We ran r2SCAN+rVV10 on Li₂SnSiS₄ [I4̄2m] and found that its volume is 20 Å³ per atom. When VPd₅ [Cmmm] (ε_biax = -1.6% in the (100) plane) is calculated with PET-OMat-S (machine-learned potential), the volume is 15 Å³ per atom. When In2Zr2Se3S3 [Pm] is calculated with DFT-PBEsol, the volume is 23 Å³ per atom. When LaScPt [P4/nmm] is calculated with DFT-r2SCAN, the volume is 25 Å³ per atom. When C₁₁H₆N₂O [P2₁/c] is calculated with r2SCAN+rVV10, the volume is 11 Å³ per atom. When C₄F₆ [R3̄m] is calculated with DFT (LDA), the volume is 12 Å³ per atom. We ran r2SCANh on Ga3GeSbSiSe3 [P21] and found that its volume is 25 Å³ per atom. When K₂LiCrH₆ [P3̄m1] is calculated with DFT-r2SCAN, the volume is 14 Å³ per atom. We ran DFT-PBEsol on Si₃C [C2/m] (ε_biax = +0.75% in the (001) plane) and found that its volume is 15 Å³ per atom. We ran DFT-HSE06 on Zn4SSe3 [Pm] and found that its volume is 22 Å³ per atom. When Cs₂Ca₃I₈ [P1̄] (without spin polarization) is calculated with r2SCAN+rVV10, the volume is 49 Å³ per atom. We ran vdW-DF3-opt2 on Sn₃SeTe₂ [P3̄m1] and found that its volume is 30 Å³ per atom.